{"compound": "ZrPd3Au2", "space_group": "Cmmm", "system": "+2% biaxial strain in the (001) plane", "method": "PBEsol", "density of electronic states g(E) within roughly 0.2 eV on either side of the Fermi level [states/eV per atom]": 0.343, "elastic strain energy [meV per atom]": 8.118, "direction-averaged in-plane stress σ_ip (positive for tension) [GPa]": 3.871}
{"compound": "TaAl2Se4", "space_group": "P-3m1", "method": "r2SCAN+rVV10", "bulk modulus K [GPa]": 34}
{"compound": "α-BaSnP2O8", "method": "r2SCAN", "wavenumber shift per unit pressure of the highest-lying mode [cm-1/GPa]": 3.8, "mode gamma of the highest-energy phonon": 0.19, "γ_min for phonon modes with ω ≥ 50 cm-1": -0.1, "B [GPa]": 58}
{"compound": "Ga4Zn3MgBa2", "space_group": "P-4m2", "method": "r2SCAN", "Drude plasma frequency [eV]": 4.92, "root mean square (RMS) electron velocity on the Fermi surface [×10⁵ m/s]": 7.07, "ρ_0λ product [×10⁻¹⁶ Ω m²]": 14.9, "smallest intraband plasma frequency [eV]": 4.40, "ω_p,max [eV]": 5.15, "resistivity–mean free path product along the best axis [×10⁻¹⁶ Ω m²]": 13.1}
{"compound": "Ca3Ga2N4", "space_group": "C2/c", "system": "interstitial Ga, in the growth that favours it most", "method": "r2SCAN with HSE06 band edges", "charge-state +2 formation energy (E_F at the VB maximum) [eV]": 1.80, "charge-state +1 formation energy (E_F at the VB maximum) [eV]": 3.34, "charge-state 0 formation energy (E_F at the VB maximum) [eV]": 5.84, "charge-state -1 formation energy (E_F at the VB maximum) [eV]": 7.97, "charge-state -2 formation energy (E_F at the VB maximum) [eV]": 10.39}
{"compound": "hexagonal La2O3", "space_group": "P-3m1", "system": "interstitial F, in the growth that favours it most", "method": "r2SCAN with HSE06 band edges", "charge-state +1 formation energy (E_F at the VB maximum) [eV]": 0.33, "charge-state -1 formation energy (E_F at the VB maximum) [eV]": 2.96}
{"compound": "Mn3NiMgO8", "space_group": "R-3m", "system": "evaluated at temperature T = 300 K", "method": "r2SCAN+U", "lattice thermal conductivity along the a axis within a single 100 nm grain [W m⁻¹ K⁻¹]": 13, "b-axis lattice thermal conductivity of a single 100 nm grain [W m⁻¹ K⁻¹]": 13, "lattice thermal conductivity κ_L of an individual 100 nm crystallite along the c axis [W m⁻¹ K⁻¹]": 5.4}
{"compound": "Mn2As2O7", "space_group": "C2/m", "system": "spins alternating (001) planes", "method": "HSE06", "maximum atom-resolved spin moment [μ_B]": 4.606}
{"compound": "Ga2Ni2Sc", "space_group": "I4/mmm", "method": "r2SCAN", "spectral position of the reflectivity minimum [nm]": 500, "reflectivity at the dip wavelength [%]": 41}
{"compound": "AuBa2P", "space_group": "R-3m", "method": "r2SCAN+rVV10", "stiffness matrix element C11 [GPa]": 54.8, "stiffness matrix element C12 [GPa]": 17.4, "stiffness matrix element C13 [GPa]": 24.1, "stiffness matrix element C33 [GPa]": 35.5, "stiffness matrix element C44 [GPa]": 23.1, "stiffness matrix element C14 [GPa]": 9.5}
{"compound": "Nb2TaTi", "space_group": "P4/mmm", "method": "r2SCAN", "real part of the dielectric constant at a wavelength of 633 nm": -4.3, "imaginary permittivity ε″ at 633 nm": 13}
{"compound": "MoTaMnO6", "space_group": "P42nm", "method": "r2SCAN+U", "rms displacement of O along c at 298 K [angstrom]": 0.074, "O RMS displacement ⊥ c at 298 K [angstrom]": 0.079}
{"compound": "InRbS2", "space_group": "C2/c", "method": "r2SCAN+D4", "formation energy [eV/atom]": -1.17}
{"compound": "Sr3GeS4", "space_group": "Pmm2", "method": "r2SCAN+rVV10 shifted to the HSE06 gap", "static refractive index n(0)": 2.47, "optical permittivity ε_opt": 6.08, "RI at 589 nm": 2.62, "long-wavelength refractive-index anisotropy": 0.226, "birefringence (λ = 589 nm)": 0.592, "photon energy at which the direct absorption coefficient reaches 1 μm⁻¹ [eV]": 1.86}
{"compound": "Cr3TiC2Si2", "space_group": "P3m1", "system": "chlorine dopant on a carbon site (next to 3 Cr and 3 Ti), substituted fraction x = 1/8", "method": "MACE-MPA-0 (machine-learned potential)", "substitutional energy [eV]": 2.26}
{"compound": "TeSeF", "space_group": "P-1", "method": "r2SCAN+rVV10", "bulk modulus K [GPa]": 26}
{"compound": "UMn2K2S6", "space_group": "C2/m", "method": "r2SCAN", "Mn spin moment magnitude (with SOC) [μ_B]": 4.03, "U spin moment magnitude (with SOC) [μ_B]": 1.29, "net spin magnetisation including spin-orbit coupling [μB per formula unit]": 9.93}
{"compound": "AlAgS2", "space_group": "Pna21", "method": "r2SCAN", "largest linear electro-optic coefficient [pm/V]": 1.63, "maximum n³r [pm/V]": 20.0, "max. EO figure of merit n³r/ε_r (ε_r parallel to the field) [pm/V]": 2.60}
{"compound": "Ho3PrS6", "space_group": "P21/m", "system": "evaluated at temperature T = 300 K", "method": "r2SCAN", "median phonon mean free path for heat conduction [nm]": 40, "median v_g (heat carriers) [km/s]": 2.2, "median lifetime of the phonons responsible for heat conduction [ps]": 18}
{"compound": "Li4SSe", "space_group": "R-3m", "method": "PBEsol", "lowest optical-branch frequency at the BZ center (negative for an imaginary mode) [1/cm]": 111.3, "one-third of the trace of the high-frequency dielectric tensor": 4.207, "static refractive index n(0) averaged over directions": 2.051, "n_e − n_o": -0.005}
{"compound": "Hg3Zn3Se4S2", "space_group": "C2", "method": "r2SCAN+rVV10", "bulk modulus K [GPa]": 46}
{"compound": "GaInZn3O6", "space_group": "R3m", "system": "vacant zinc site, 3a site at (0, 0, 0.12)", "method": "DD-RSH-CAM", "(4+/3+) thermodynamic transition level above the valence band edge [eV]": 0.98, "(4+/3+) thermodynamic transition level below the conduction band edge [eV]": 3.23, "(3+/2+) thermodynamic transition level above the valence band edge [eV]": 1.32, "(3+/2+) thermodynamic transition level below the conduction band edge [eV]": 2.88, "(2+/+) thermodynamic transition level above the valence band edge [eV]": 1.57, "(2+/+) thermodynamic transition level below the conduction band edge [eV]": 2.64}
{"compound": "AgEuTeF", "space_group": "P4/nmm", "system": "lattice parameters set to EuAgSeF values", "method": "SevenNet-0 (machine-learned potential)", "lowest optical-branch frequency at the BZ center (negative for an imaginary mode) [1/cm]": 56.15}
{"compound": "LaRuBeZn", "space_group": "Pmma", "method": "r2SCAN+rVV10", "D_calc [g/cm^3]": 7.22, "signed distance to the hull of all other phases (positive above) [meV per atom]": 143, "atomization energy per atom [eV/atom]": 4.37, "DOS at the Fermi level [per eV per atom]": 0.50}